Simulation summary

[DFT (r2SCAN)] AlN (Fm-3m): ε_inf = 4.75, ε_ionic = 13.1, RI = 2.18, Δn = 0.000, electronic zero-frequency reflectivity R(0) = 0.138, optical polarizability = 2.18 Å³ per formula unit [lab value: AlN (P63mc): electronic permittivity = 4.6, refractive index = 2.15 (at 413.3 nm)]
[DFT (r2SCAN)] Sn₅Ni₅Nb₄ (I4̄, no. 82): shear modulus = 71 GPa, elastic modulus (E) = 182 GPa
[DFT (r2SCAN)] GaAl3N4 (Pmn21), (100) surface, ending in Al2N2 over GaAlN2, from the bulk band edges: surface ionization potential (IP) = 6.16 eV
[r2SCAN with spin–orbit coupling] BiZnSr₂P (P2₁/m, no. 11) (remark: The undoped crystal's own electrons and holes change the coefficient by 10 μV/K or more up to 10¹⁸ per cm³ at 600 K and up to 10¹⁹ at 900 K, and the second set's often at heavier doping and lower temperature too. Those values hang on the gap, and on giving electrons and holes the same relaxation time. r2SCAN usually makes a gap too narrow): intrinsic Seebeck coefficient along the least conductive principal axis at 300 K = 217 μV K⁻¹, intrinsic Seebeck coefficient along the least conductive principal axis at 600 K = 124 μV K⁻¹, intrinsic Seebeck coefficient along the least conductive principal axis at 900 K = 90 μV K⁻¹
[DFT (r2SCAN)] BaAgIn2Sn (Imm2): intensity reflection coefficient at 450 nm = 56 %, intensity reflection coefficient at 550 nm = 57 %, intensity reflection coefficient at 633 nm = 56 %, intensity reflection coefficient at 650 nm = 55 %
[r2SCAN+rVV10] FeV2Se5 (Cmcm): mean Bader charge on iron atoms = 0.73 e, mean Bader charge on vanadium atoms = 1.36 e, mean Bader charge on selenium atoms = -0.69 e
[DFT (r2SCAN)] BaCu2Zn (R-3m): incompressibility = 52 GPa
[DFT (r2SCAN)] Fr2NaRuF6 (Fm-3m): E above hull = 10 meV per atom, mass per unit volume = 6.46 g/cm^3, formation enthalpy with spin-orbit coupling = -2.599 eV per atom
[DFT (r2SCAN)] NiLa₆Ge₂ (P6̄2m, no. 189): single-crystal elastic constant C11 = 79.4 GPa, single-crystal elastic constant C12 = 40.4 GPa, single-crystal elastic constant C13 = 36.5 GPa, single-crystal elastic constant C33 = 82.2 GPa, single-crystal elastic constant C44 = 29.1 GPa
[DFT (r2SCAN)] SnZnCu₆ (P6̄m2, no. 187): real part of the dielectric function at 633 nm = -11, imaginary dielectric function ε2(633 nm) = 5.8
[DFT (r2SCAN)] Sn₃Ag₄Ba₂Sb (P4̄m2, no. 115): bulk resistivity times mean free path along the axis where the product is largest = 41.4 ×10⁻¹⁶ Ω m²
[DFT (r2SCAN)] Ca₄SiSb (P4/mmm, no. 123): intensity reflection coefficient at 450 nm = 32 %, intensity reflection coefficient at 550 nm = 30 %, intensity reflection coefficient at 633 nm = 27 %, intensity reflection coefficient at 650 nm = 26 %
[r2SCAN with spin–orbit coupling] MgAs₄ (P4₁2₁2, no. 92), electrons (remark: The undoped crystal's own electrons and holes change the coefficient by 10 μV/K or more up to 10¹⁸ per cm³ at 900 K, and the second set's often at heavier doping and lower temperature too. Those values hang on the gap, and on giving electrons and holes the same relaxation time. r2SCAN usually makes a gap too narrow. HSE06 gives these bands a gap of 1.45 eV): Seebeck coefficient S at T = 300 K and doping concentration 1e+18 cm⁻³ = -585 μV K⁻¹, Seebeck coefficient S at T = 300 K and doping concentration 1e+19 cm⁻³ = -387 μV K⁻¹, Seebeck coefficient S at T = 300 K and doping concentration 1e+20 cm⁻³ = -193 μV K⁻¹, Seebeck coefficient S at T = 300 K and doping concentration 1e+21 cm⁻³ = -56 μV K⁻¹
[r2SCAN+rVV10] Cd₂Ba₃Sb₄ (C2/m, no. 12): single-crystal elastic constant C46 = 5.2 GPa
[DFT (r2SCAN)] AlZrSc₂C (P4/mmm, no. 123): single-crystal elastic constant C11 = 253 GPa, single-crystal elastic constant C12 = 42.5 GPa, single-crystal elastic constant C13 = 45.8 GPa, single-crystal elastic constant C33 = 296 GPa, single-crystal elastic constant C44 = 87.2 GPa, single-crystal elastic constant C66 = 87.6 GPa
[DFT (r2SCAN)] wurtzite BeSe: ΔEf = -0.93 eV per atom
[DFT (r2SCAN)] Ga₂ZnZr₆ (P6̄2m, no. 189): unscreened plasma frequency = 2.26 eV, rms Fermi velocity ⟨v_F²⟩^(1/2) = 1.96 ×10⁵ m/s, ρ·λ = 21.7 ×10⁻¹⁶ Ω m², ħω_p,min = 1.79 eV, Drude plasma energy (maximum over directions) = 2.99 eV, resistivity–mean free path product along the best axis = 13.7 ×10⁻¹⁶ Ω m²
[DFT (r2SCAN)] Pt₃Ho₅ (P6₃/mcm, no. 193): nearest-neighbour bond length d(Ho–Pt) = 2.89 angstrom
[hybrid DFT (HSE06)] ZnCuPdLa (R3m, no. 160), -1.5% equibiaxial strain in (0001): electronic DOS in a window of about ±0.2 eV centered on the Fermi energy = 0.473 states/eV per atom, average vF = 5.875 10⁵ m/s, total energy per atom referenced to zero strain = 4.652 meV per atom, average in-plane stress (tensile positive) = -2.323 GPa
[r2SCAN with spin–orbit coupling] α-YSF (P4/nmm, no. 129), electrons: Seebeck coefficient S at T = 300 K and doping concentration 1e+18 cm⁻³ = -393 μV K⁻¹, Seebeck coefficient S at T = 300 K and doping concentration 1e+19 cm⁻³ = -203 μV K⁻¹, Seebeck coefficient S at T = 300 K and doping concentration 1e+20 cm⁻³ = -63 μV K⁻¹
[DFT (r2SCAN)] ZnVF6 (P312), on the lattice of ZnNbF6: highest spin moment of any atom = 0.860 μB
[r2SCAN+rVV10] cubic InP(110)/orthorhombic CsS(101): separation work = 0.543 J/m^2, shortest distance across the interface = 2.65 angstrom, dipole-induced potential shift at the interface = 3.63 eV
[DFT (r2SCAN)] RbSmC₂O₆ (C2/c, no. 15): electron Fröhlich coupling constant = 4.84, conduction-band polaron binding energy = 248 meV, electron polaron effective mass = 4.7 m_e, Fröhlich α (holes) = 10.2, mean longitudinal optical phonon energy = 48 meV
[DFT (r2SCAN)] amorphous Co91Ta5Zr4 (remark: a learned potential made the glass; some cells are partly ordered): dens. = 9.43 g/cm^3